Simulation summary

[r²SCAN] Ba2Cu(PO4)2(001) surface in C2/m, top layer O, then O and Ba, from the bulk band edges: surface electron affinity = 3.88 eV
[r2SCAN with spin–orbit coupling] CuTaO3 in Pnma, hole transport (remark: The undoped crystal's own electrons and holes change the coefficient by 10 μV/K or more up to 10¹⁸ per cm³ at 600 K and up to 10²⁰ at 900 K, and the second set's often at heavier doping and lower temperature too. Those values, of which some even have their sign reversed, hang on the gap, and on giving electrons and holes the same relaxation time. r2SCAN usually makes a gap too narrow. HSE06 gives these bands a gap of 2.03 eV; The holes are so heavy that they may hop rather than move in bands, which the calculation assumes): Seebeck coefficient at 900 K (doping 1e+18 per cm³) = -545 μV/K, Seebeck coefficient at 900 K (doping 1e+19 per cm³) = -409 μV/K, Seebeck coefficient at 900 K (doping 1e+20 per cm³) = 407 μV/K, Seebeck coefficient at 900 K (doping 1e+21 per cm³) = 285 μV/K
[PBEsol] TiAgCl6 in P-1: lowest optical phonon at the zone centre (negative if imaginary) = 40.48 cm⁻¹
[r²SCAN] Ba5AuN in C2/c: mean Bader basin volume (Ba) = 57.6 Å³, mean Bader basin volume (Au) = 61.6 Å³, mean Bader basin volume (N) = 26.5 Å³
[r²SCAN] LiPrSn in P63mc (remark: may be too low, without LO-TO splitting): highest phonon frequency = 397 cm-1
[r²SCAN] Ba6Y2Ti4O17 in P63/mmc: bulk modulus = 112 GPa
[r2SCAN+rVV10] TlPbSCl in P3m1: volume = 29.1 Å³ per atom
[HSE06] zinc-blende CdTe in F-43m, In on Cd's site next to In on Cd's site: net spin moment (charge +2) = 0 μB, net spin moment (charge 0) = 0 μB
[r2SCAN shifted to the HSE06 gap] LaCuNb2O7Cl in Pbam: refractive index at long wavelengths = 2.09, electronic permittivity = 4.38, refractive index at 589 nm = 2.16, birefringence at long wavelengths = 0.086, birefringence at 589 nm = 0.094, Abbe number = 19
[r²SCAN] NbMo4(40-1) surface in C2/m, top layer NbMo4, then NbMo4: tensile surface stress averaged over directions = 3.2 N/m
[r²SCAN] Sr3Co(CN)3 in P63/m: nearest neighbours (C–N) = 1.24 Å, nearest neighbours (Co–C) = 1.74 Å, nearest neighbours (Sr–N) = 2.55 Å
[HSE06] In4GaBAs6 in P1, neutral As vacancy defect (Vac(As)) (site 5 of 6), 36-atom supercell, elemental reference states (remark: doubtful: it includes the strain energy of another functional's geometry): formation energy = 1.90 eV
[r²SCAN] Pt2Ag7 in P-62m: volume = 17.0 Å³ per atom
[r²SCAN] YMoB3 in P21/m: interband ε2 (3 eV) = 12, interband ε2 (5 eV) = 9.3
[PBEsol] RuBC in Pmm2, 1 + 1 superlattice: volume = 8.6 Å³ per atom
[r²SCAN] ZnBeGe2N4 in I-4: highest phonon frequency = 863 cm-1, highest longitudinal phonon frequency at gamma = 863 cm-1, mean phonon frequency = 473 cm-1, Debye temperature of the mean phonon frequency = 908 K, widest phonon gap = 112 cm-1, zero point energy = 88.0 meV/atom
[PBEsol with spin–orbit coupling] WPt2 in Immm: root mean square Fermi speed = 0.57 ×10⁶ m/s, coupling weighted logarithmic mean phonon energy = 16 meV, coupling weighted root mean square phonon energy = 16 meV, lambda times mean square phonon energy = 120 meV², phonon energy below which half of lambda lies = 16 meV, highest phonon energy = 25 meV
[r2SCAN shifted to the HSE06 gap] RaAmF5 in C2/c: refractive index at 589 nm (at 33° from c) = 1.57, refractive index at 589 nm (along b) = 1.58, refractive index at 589 nm (at 36° from a) = 1.58
[r2SCAN+rVV10] TiBi in P4/nmm: plasma frequency = 4.31 eV, rms Fermi velocity = 5.07 ×10⁵ m/s, resistivity times mean free path = 13.9 ×10⁻¹⁶ Ω m², lowest plasma frequency = 1.82 eV, highest plasma frequency = 5.11 eV, resistivity times mean free path along best axis = 9.88 ×10⁻¹⁶ Ω m²
[r2SCAN+rVV10] amorphous In50Ge30Si20 oxide (remark: a learned potential made the glass; this method failed its lab check; its conductivities tend to be low): Allen-Feldman thermal conductivity (600 K) = 0.711 W/(m K)
[r²SCAN] Sc6NiP2 in P-62m: states at the Fermi level per eV per atom of its element (Sc 3d) = 0.74, states at the Fermi level per eV per atom of its element (Ni 3d) = 0.25, states at the Fermi level per eV per atom of its element (P 3p) = 0.055
[HSE06] EuDyCuS3 in Pnma (remark: 4f levels left out): computed band gap = 1.43 eV
[r2SCAN+U] nickel antimonate (NiSb2O6) in P321: magnetisation = 0.080 T
[r²SCAN] Pd3AuSb in C2/c: colour CIELAB (L*) = 79, colour CIELAB (a*) = 2, colour CIELAB (b*) = 7, colour CIELAB (C*) = 7
[TASK] MgAgCl3 in P-31m, +2.4% equibiaxial strain in (11-20): computed band gap = 4.77 eV
[r2SCAN+rVV10] Tl4Nb2S11(001) surface in P-1, top layer Tl, then S, from the bulk band edges: surface ionization energy = 5.17 eV
[HSE06] C6H3ClN2O4 in P212121: computed least direct gap = 3.48 eV, computed band gap with spin-orbit coupling = 3.30 eV
[r²SCAN] Cr2FeZnN in P4/mmm: magnetic moment = 0.00 μB per atom
[r²SCAN] LaAl2Ge2 in P-3m1: shear modulus = 38.8 GPa, Young's modulus = 99.0 GPa, Poisson ratio = 0.27, density = 4.99 g/cm³, hydrostatic bulk modulus = 72.7 GPa, universal anisotropy index = 0.89
[r2SCAN+rVV10] C36H30Br2MnO2P2 in P1: mean Bader charge (Mn) = 1.41 e, mean Bader charge (H) = 0.07 e, mean Bader charge (C) = -0.15 e, mean Bader charge (P) = 3.21 e, mean Bader charge (O) = -1.54 e, mean Bader charge (Br) = -0.71 e
[r²SCAN] MnCuAu2 in Fm-3m: unscreened plasma energy of free electrons = 6.06 eV, plasmonic quality −ε1/ε2 at 633 nm = 0.41, sunlight absorbed by an opaque piece = 29 %, daylight through a 10 nm film = 27 %, mean interband ε2 from 800 to 2500 nm = 48
[r²SCAN] Sc2Ru3Co in R-3m (remark: without LO-TO splitting): highest zone-center phonon = 312 cm⁻¹